First-principles data

Calculations on HfTaCr [Imma] with DFT (r2SCAN) yield a number of electrons in occupied 5d states per Hf atom of 3.0, a centroid of the occupied Hf 5d PDOS (EF = 0) of -1.45 eV, a number of electrons in occupied 5d states per Ta atom of 4.1, a centroid of the occupied Ta 5d PDOS (EF = 0) of -1.76 eV, a number of electrons in occupied 3d states per Cr atom of 5.0 and a centroid of the occupied Cr 3d PDOS (EF = 0) of -1.79 eV. With r²SCAN+rVV10, we obtain for Y4GaI5 [C2/m] a number of electrons in occupied 5p states per I atom of 5.3 and a centroid of the occupied I 5p PDOS (EF = 0) of -4.92 eV. With DFT (r2SCAN), we obtain for tetragonal CoPd12Pt3 intermetallic [P4/mmm, #123] a number of electrons in occupied 3d states per Co atom of 7.5, a centroid of the occupied Co 3d PDOS (EF = 0) of -2.69 eV, a number of electrons in occupied 4d states per Pd atom of 9.3, a centroid of the occupied Pd 4d PDOS (EF = 0) of -2.73 eV, a number of electrons in occupied 5d states per Pt atom of 9.0 and a centroid of the occupied Pt 5d PDOS (EF = 0) of -2.92 eV. Calculations on triclinic C12H10Br3N2Sb [P-1, #2] with r²SCAN+rVV10 yield a number of electrons in occupied 5s states per Sb atom of 1.9, a mean energy of the filled antimony 5s states measured from the valence band edge of -7.38 eV, a number of electrons in occupied 5p states per Sb atom of 1.8, a mean energy of the filled antimony 5p states measured from the valence band edge of -3.56 eV, a number of electrons in occupied 4p states per Br atom of 5.4 and a mean energy of the filled bromine 4p states measured from the valence band edge of -1.81 eV.